Calculated properties

Within r2SCAN, Ru₂TcGa intermetallic (No. 225) is found to have a unit cell volume (Z = 4) of 224.8 Å³ and a volume per atom of 14.05 Å³.
TiTaGe₂Si₂ (No. 5) was studied in PBE, where its unit cell volume equals 184.0 Å³, its number of atoms in the cell equals 12 and its volume per atom equals 15.33 Å³.
NbAlCo intermetallic (No. 194) was studied in r²SCAN+rVV10, where its unit cell volume equals 84.05 Å³ and its number of formula units Z equals 2.
Within r²SCAN+D4, zinc-blende boron phosphide (No. 216) is found to have a unit cell volume (8 atoms) of 92.11 Å³.
Within r²SCAN+rVV10, AgMgGaTe3 (Cm) is found to have a unit cell volume of 375.7 Å³, a number of formula units Z of 2 and a volume per atom of 31.31 Å³.
Ti₃Co₂Ir₃ intermetallic (No. 189) was studied in SG4, where its unit cell volume (8 atoms) equals 107.6 Å³ and its volume per atom equals 13.46 Å³.
Within PBEsol, KAgZn₃S₃O (No. 8) is found to have a unit cell volume of 347.6 Å³ and a number of atoms in the cell of 18.
Within PET-OMat-S (machine-learned potential), hafnium iron palladium silicide (HfFePdSi₂) (No. 119) is found to have a unit cell volume of 146.3 Å³ and a number of atoms in the cell of 10.
GaIn₄AsSb₄ (No. 160) was studied in r2SCAN, where its unit cell volume (hexagonal axes, 30 atoms) equals 983.5 Å³.
Within r²SCAN+rVV10, barium aluminum telluride (BaAl₂Te₄) (No. 125) is found to have a unit cell volume of 490.6 Å³, a number of formula units Z of 2 and a volume per atom of 35.04 Å³.
Within rigid-ion Morse (force field), Zn₄SnSiO₈ (No. 216) is found to have a unit cell volume of 586.5 Å³ and a number of formula units Z of 4.
Within r²SCAN+rVV10, barium strontium tin oxide (Ba₃SrSn₂O₆) (No. 164) is found to have a unit cell volume of 236.6 Å³ and a number of atoms in the cell of 12.
Within rigid-ion Morse (force field), BaSrZrTiO₆ (No. 82) (remark: doubtful) is found to have a unit cell volume of 268.7 Å³ and a number of formula units Z of 2.
Within r2SCAN, zirconium manganese aluminum arsenide (Zr₃Mn₃AlAs₂) (No. 189) is found to have a unit cell volume (Z = 1) of 152.9 Å³.
Within PBEsol, Mg2Cd2CaZnO6 (Cm) is found to have a unit cell volume of 336.1 Å³, a number of atoms in the cell of 24 and a volume per atom of 14.00 Å³.
Within MACE-MPA-0 (machine-learned potential), NiPdZn₅ intermetallic (No. 123) (remark: doubtful: it relaxed to a cell whose proportions differ from the given one's by over 8%) is found to have a unit cell volume (Z = 1) of 103.5 Å³.
Within r2SCAN, YHf₂Au₇ intermetallic (No. 59) is found to have a unit cell volume (Z = 2) of 383.2 Å³.
Within r2SCAN, Mg₃ZrCd₄ intermetallic (No. 123) is found to have a unit cell volume of 166.8 Å³ and a number of atoms in the cell of 8.
Within PET-OMAD-S (machine-learned potential), Ge2SeTe (R-3m) is found to have a unit cell volume (hexagonal axes, 12 atoms) of 282.9 Å³.
lanthanum copper oxide (La₃CuO₆) (No. 10) was studied in r²SCAN+U+rVV10, where its unit cell volume (Z = 1) equals 147.0 Å³.
CoPt₃GeSi₃ (No. 6) was studied in PBEsol, where its unit cell volume equals 115.1 Å³ and its number of atoms in the cell equals 8.
Within Stillinger-Weber (force field), Cd3STe2 (P63mc) is found to have a unit cell volume of 368.6 Å³, a number of formula units Z of 2 and a volume per atom of 30.72 Å³.
Within PBEsol, scandium palladium boride (ScPdB₃) (No. 187) is found to have a unit cell volume (20 atoms) of 200.8 Å³ and a volume per atom of 10.04 Å³.
Within r2SCAN, copper molybdenum oxide (Cu₅MoO₄) (No. 2) is found to have a unit cell volume of 226.6 Å³ and a number of formula units Z of 2.
Within PET-OMat-S (machine-learned potential), barium copper bismuth telluride (BaCuBiTe₃) (No. 11) is found to have a unit cell volume of 415.3 Å³ and a number of atoms in the cell of 12.
Within PBE, stannic oxide (No. 9) is found to have a unit cell volume (24 atoms) of 556.2 Å³.
barium tin titanium oxide (Ba₂SnTiO₆) (No. 225) was studied in r2SCAN, where its unit cell volume equals 537.8 Å³ and its number of formula units Z equals 4.
Within PBEsol, MgCd₅S₄Te₂ (No. 156) is found to have a unit cell volume of 329.5 Å³ and a number of atoms in the cell of 12.
Sc₃Ir₂Ag intermetallic (No. 123) was studied in PBEsol, where its unit cell volume (Z = 1) equals 103.6 Å³.
Ca₄PSbO (No. 107) was studied in PBEsol, where its unit cell volume (Z = 2) equals 326.5 Å³ and its volume per atom equals 23.32 Å³.
magnesium cobalt gold boride (MgCoAu₂B) (No. 123) was studied in HSE06, where its unit cell volume (Z = 1) equals 75.06 Å³.
lead cadmium selenide (Pb₃Cd₂Se₅) (No. 12) was studied in r2SCAN, where its unit cell volume equals 538.6 Å³ and its number of atoms in the cell equals 20.